Crystal; Space group; Method; Result
ZrW2Fe9; R-3m; r2SCAN; "Zr 4d partial density of states at the Fermi level per eV per Zr atom 0.36; W 5d partial density of states at the Fermi level per eV per W atom 0.85; Fe 3d partial density of states at the Fermi level per eV per Fe atom 0.42"
Pt2Sb; C2/m, monoclinic; r2SCAN; "Pt 5d partial density of states at the Fermi level per eV per Pt atom 0.40; Sb 5s partial density of states at the Fermi level per eV per Sb atom 0.11; Sb 5p partial density of states at the Fermi level per eV per Sb atom 0.33"
Y2Nb3Si4; P21/c; r2SCAN; "Y 4d partial density of states at the Fermi level per eV per Y atom 0.49; Nb 4d partial density of states at the Fermi level per eV per Nb atom 0.83; Si 3p partial density of states at the Fermi level per eV per Si atom 0.12"
La2Pd3ZnSi4; P-4m2; r2SCAN; "La 5d partial density of states at the Fermi level per eV per La atom 0.52; La 4f partial density of states at the Fermi level per eV per La atom 0.083; Pd 4d partial density of states at the Fermi level per eV per Pd atom 0.17; Zn 3d partial density of states at the Fermi level per eV per Zn atom 0.013; Si 3p partial density of states at the Fermi level per eV per Si atom 0.31"